compound	space group	theory	remark	result
Na2Ni(PO4)F	No. 14	HSE06	-	largest magnitude of the magnetisation integrated over one Ni-centred atomic sphere 1.75 μB
ZnTi(BO3)2	No. 14	r2SCAN	-	average vibrational frequency of the zinc atoms 154 cm-1; average vibrational frequency of the titanium atoms 305 cm-1; average vibrational frequency of the boron atoms 875 cm-1; average vibrational frequency of the oxygen atoms 513 cm-1
NiSbAs	No. 10	r2SCAN	-	interband ε_2 at 0.5 eV 45; interband ε_2 at 0.75 eV 28; interband ε_2 at 1 eV 25; interband ε_2 at 1.25 eV 24; interband ε_2 at 1.5 eV 32; interband ε_2 at 2 eV 33
BaPdZnSn2	I-4m2	r2SCAN	-	formation energy per atom -0.59 eV/atom
Cr3W6Re2	No. 12	r2SCAN	-	Re-site bond length averaged over the 14 nearest neighbours 2.840 Å
SrYCuSe3	No. 63	HSE06 with spin–orbit coupling	-	intrinsic conductivity normalised by the relaxation time τ at 900 K 5.4e-05 ×10¹⁸ per Ω m s
tetragonal NiF2(101)/orthorhombic GeSe(100) heterointerface	-	r²SCAN+rVV10 with HSE06 band edges	-	valence band offset of NiF2 with respect to GeSe -3.50 eV; conduction band offset of NiF2 with respect to GeSe 1.15 eV
Ac2ZnPtO6	No. 14	r2SCAN	-	minimum platinum–oxygen bond distance d_min 2.03 Å; minimum zinc–oxygen bond distance d_min 2.07 Å; minimum actinium–oxygen bond distance d_min 2.52 Å
Co6H	No. 164	r2SCAN	-	ρ 8.72 g/cm^3; crystal binding energy relative to isolated atoms 4.35 eV/atom; DOS at the Fermi level 0.55 per eV per atom
HgAl2Te4	I-4	r²SCAN+rVV10	-	in-plane electron effective mass m*_ab 0.26 mₑ; electron effective mass along the c axis 0.37 mₑ
amorphous In5Ge9As5Se81 (at.%)	-	r²SCAN+rVV10	a learned potential made the glass; this method failed its lab check; its conductivities tend to be low	thermal conductivity at 300 K from Allen-Feldman theory 0.136 W/m-K; thermal diffusivity D at T = 300 K 0.104 mm²/s
LaRh2Al3	No. 191	r2SCAN	-	mean net atomic charge of La from Bader analysis 1.41 e; mean net atomic charge of Rh from Bader analysis -2.55 e; mean net atomic charge of Al from Bader analysis 1.23 e